DFT results

RbBC4N4 in I41/a; DFT-r2SCAN; nearest neighbours (C–N): 1.15 Å; nearest neighbours (B–C): 1.59 Å; nearest neighbours (Rb–N): 3.06 Å
CaEu(OH)2Br2 in P3m1; DFT-r2SCAN; nearest neighbours (O–H): 0.97 Å; nearest neighbours (Ca–O): 2.40 Å; nearest neighbours (Eu–O): 2.43 Å; nearest neighbours (H–Br): 2.82 Å
MgNi$_{2}$As$_{2}$ in C2/m; DFT-r2SCAN; nearest neighbours (Ni–As): 2.32 Å; nearest neighbours (Mg–As): 2.86 Å
Mg$_{2}$AgGa in P4/mmm; DFT-r2SCAN; nearest neighbours (Mg–Ag): 2.87 Å; nearest neighbours (Mg–Ga): 2.87 Å
Rb3Er3PuS8 in R-3m; r²SCAN+rVV10; nearest neighbours (Pu–S): 2.70 Å; nearest neighbours (Er–S): 2.72 Å; nearest neighbours (Rb–S): 3.31 Å
Zr$_{6}$NiIr$_{5}$ in Immm; DFT-r2SCAN; nearest neighbours (Zr–Ir): 2.77 Å; nearest neighbours (Zr–Ni): 2.79 Å
TeF4 in C2/c; r²SCAN+rVV10; nearest neighbours (Te–F): 1.87 Å
Tl$_{3}$TiCl$_{6}$ in P2$_{1}$/c; r²SCAN+U+rVV10; nearest neighbours (Ti–Cl): 2.41 Å; nearest neighbours (Tl–Cl): 3.07 Å
Hf$_{4}$RhAu in P4/mmm; DFT-r2SCAN; nearest neighbours (Hf–Rh): 2.82 Å; nearest neighbours (Hf–Au): 2.97 Å
MoCoZn2 in P4mm; DFT-r2SCAN; nearest neighbours (Co–Zn): 2.51 Å; nearest neighbours (Mo–Co): 2.56 Å; nearest neighbours (Zn–Zn): 2.65 Å
Hf4PdZn3 in P4/mmm; DFT-r2SCAN; nearest neighbours (Hf–Zn): 2.84 Å; nearest neighbours (Hf–Pd): 2.86 Å
Ti$_{6}$GaSn in Amm2; DFT-r2SCAN; nearest neighbours (Ti–Ti): 2.77 Å; nearest neighbours (Ti–Ga): 2.82 Å; nearest neighbours (Ti–Sn): 2.84 Å
TlGaBr$_{3}$ in P2$_{1}$/c; r²SCAN+rVV10; nearest neighbours (Ga–Br): 2.38 Å; nearest neighbours (Ga–Ga): 2.38 Å; nearest neighbours (Tl–Br): 3.30 Å
Sr5Sn2Sb6 in Pbam; r²SCAN+rVV10; nearest neighbours (Sn–Sb): 2.84 Å; nearest neighbours (Sr–Sb): 3.32 Å
Sc$_{10}$Ga$_{3}$Te$_{3}$ in P$\bar{6}$2m; DFT-r2SCAN; nearest neighbours (Sc–Ga): 2.79 Å; nearest neighbours (Sc–Te): 2.83 Å; nearest neighbours (Sc–Sc): 2.84 Å
Cs3Cr2Se4 in C2/c; r²SCAN+rVV10; nearest neighbours (Cr–Se): 2.45 Å; nearest neighbours (Cs–Se): 3.53 Å
Ca2NiCuN in P4/mmm; DFT-r2SCAN; nearest neighbours (Ni–N): 1.79 Å; nearest neighbours (Ca–N): 2.47 Å; nearest neighbours (Ca–Cu): 3.05 Å
Na2EuIO6 in P21/c; DFT-r2SCAN; nearest neighbours (I–O): 1.88 Å; nearest neighbours (Eu–O): 2.26 Å; nearest neighbours (Na–O): 2.38 Å
AgCuRuO$_{4}$ in Imma; r²SCAN+U; nearest neighbours (Cu–O): 1.97 Å; nearest neighbours (Ru–O): 1.97 Å; nearest neighbours (Ag–O): 2.22 Å
C$_{30}$H$_{30}$Cl$_{10}$N$_{6}$Pu in P$\bar{1}$; r²SCAN+rVV10; nearest neighbours (N–H): 1.03 Å; nearest neighbours (H–C): 1.08 Å; nearest neighbours (C–C): 1.37 Å; nearest neighbours (H–Cl): 1.91 Å; nearest neighbours (Pu–Cl): 2.58 Å
SrYGa$_{3}$ in Cmcm; DFT-r2SCAN; nearest neighbours (Ga–Ga): 2.41 Å; nearest neighbours (Sr–Ga): 3.21 Å; nearest neighbours (Y–Ga): 3.21 Å
Y6GeS5 in C2/m; DFT-r2SCAN; nearest neighbours (Y–Ge): 2.79 Å; nearest neighbours (Y–S): 2.80 Å
TlI in Fm-3m; r²SCAN+rVV10; nearest neighbours (Tl–I): 3.48 Å
Y$_{2}$Ni$_{7}$ in R$\bar{3}$m; DFT-r2SCAN; nearest neighbours (Ni–Ni): 2.40 Å; nearest neighbours (Y–Ni): 2.80 Å